{"formula": "Ti3Si4Sb2", "sg": "Cmcm", "xc": "GGA-PBE", "unit cell volume (36 atoms) [Å³]": 605.5}
{"formula": "KGeIO6", "sg": "P312", "xc": "HSE06 hybrid DFT", "unit cell volume (Z = 1) [Å³]": 132.9}
{"formula": "Ga2PBi", "sg": "P3m1", "xc": "MS-PBEl", "unit cell volume [Å³]": 104.4, "number of formula units Z": 1}
{"formula": "CdN3", "sg": "P21/c", "xc": "rev-vdW-DF2", "unit cell volume [Å³]": 242.6, "number of atoms in the cell": 16}
{"formula": "AgGaSe2", "sg": "P-4m2", "xc": "DFT-LDA", "unit cell volume (4 atoms) [Å³]": 94.33, "volume per atom [Å³]": 23.58}
{"formula": "RbOs2C6", "sg": "Fd-3m", "xc": "MACE-MPA-0 (machine-learned potential)", "unit cell volume (72 atoms) [Å³]": 1273}
{"formula": "SnCSi6", "sg": "P-42m", "xc": "GGA-PBEsol", "unit cell volume [Å³]": 148.6, "number of atoms in the cell": 8}
{"formula": "Mo25As19", "sg": "Cm", "xc": "r2SCAN meta-GGA", "unit cell volume [Å³]": 1506, "number of formula units Z": 2, "volume per atom [Å³]": 17.11}
{"formula": "Y3AgIn3Ge2", "sg": "P-62m", "xc": "r2SCAN meta-GGA", "unit cell volume [Å³]": 205.7, "number of formula units Z": 1}
{"formula": "Ni26Bi15S16", "sg": "P1", "xc": "r2SCAN+rVV10", "unit cell volume [Å³]": 1004, "number of atoms in the cell": 57}
{"formula": "SrCd6Zn4", "sg": "P-6m2", "xc": "vdW-DF-C09", "unit cell volume [Å³]": 214.4, "number of formula units Z": 1}
{"formula": "U2Hf", "sg": "P6/mmm", "xc": "GGA-PBEsol", "unit cell volume (3 atoms) [Å³]": 58.74}
{"formula": "AgAsSe2", "sg": "R-3m", "xc": "rev-vdW-DF2", "unit cell volume (hexagonal axes, Z = 3) [Å³]": 257.0}
{"formula": "AgCd2InSe4", "sg": "I-42m", "xc": "r2SCAN+rVV10", "unit cell volume [Å³]": 448.0, "number of formula units Z": 2}
{"formula": "KCdAs", "sg": "P4/nmm", "xc": "r2SCAN meta-GGA", "unit cell volume [Å³]": 165.5, "number of atoms in the cell": 6}
{"formula": "Pb3CdTe4", "sg": "R-3m", "xc": "GGA-PBEsol", "unit cell volume (hexagonal axes, Z = 3) [Å³]": 760.3, "volume per atom [Å³]": 31.68}
{"formula": "antifluorite Li2S", "sg": "Fm-3m", "xc": "DFT-LDA", "unit cell volume (12 atoms) [Å³]": 172.6, "volume per atom [Å³]": 14.39}
{"formula": "Y2C", "sg": "P63/mmc", "xc": "PET-OMAD-S (machine-learned potential)", "unit cell volume (Z = 2) [Å³]": 135.6}
{"formula": "V3Mn2Al2", "sg": "R-3m", "xc": "r2SCAN meta-GGA", "remark": "doubtful", "unit cell volume (hexagonal axes, 21 atoms) [Å³]": 283.3}
{"formula": "AgCuCdSiTe4", "sg": "I-4", "xc": "r2SCAN meta-GGA", "unit cell volume [Å³]": 474.9, "number of formula units Z": 2, "volume per atom [Å³]": 29.68}
{"formula": "Cd2AlPN4", "sg": "Pmn21", "xc": "PET-OMat-S (machine-learned potential)", "unit cell volume (16 atoms) [Å³]": 198.5}
{"formula": "AuAlSnS4", "sg": "I-4", "xc": "SevenNet-l3i5 (machine-learned potential)", "unit cell volume (Z = 2) [Å³]": 342.1, "volume per atom [Å³]": 24.44}
{"formula": "Pa3Si", "sg": "Pm-3m", "xc": "GGA-PBEsol", "unit cell volume (4 atoms) [Å³]": 84.48}
{"formula": "B20 PtAl", "sg": "P213", "xc": "r2SCAN+rVV10", "unit cell volume (Z = 4) [Å³]": 115.2, "volume per atom [Å³]": 14.40}
{"formula": "LaYBi2", "sg": "R-3m", "xc": "r2SCAN+SOC", "unit cell volume (hexagonal axes, 12 atoms) [Å³]": 408.0}
{"formula": "NdGa6", "sg": "P4/nbm", "xc": "r2SCAN meta-GGA", "unit cell volume [Å³]": 275.0, "number of atoms in the cell": 14}
{"formula": "Pb2HgS2Te", "sg": "P3m1", "xc": "GGA-PBEsol", "unit cell volume [Å³]": 179.9, "number of formula units Z": 1}
{"formula": "TaZn8", "sg": "I4/mmm", "xc": "r2SCAN meta-GGA", "unit cell volume [Å³]": 259.4, "number of atoms in the cell": 18}
{"formula": "CsIO3", "sg": "R3m", "xc": "r2SCAN+rVV10", "unit cell volume (hexagonal axes) [Å³]": 295.8, "number of formula units Z": 3}
{"formula": "Y2Ni15Ga2", "sg": "R-3m", "xc": "r2SCAN meta-GGA", "unit cell volume (hexagonal axes) [Å³]": 716.5, "number of atoms in the cell": 57}
{"formula": "Co3MnN4", "sg": "I-42m", "xc": "r2SCAN meta-GGA", "unit cell volume (16 atoms) [Å³]": 158.4}
{"formula": "Ca3Mn2As2F4", "sg": "I4/mmm", "xc": "r2SCAN meta-GGA", "unit cell volume [Å³]": 358.6, "number of formula units Z": 2}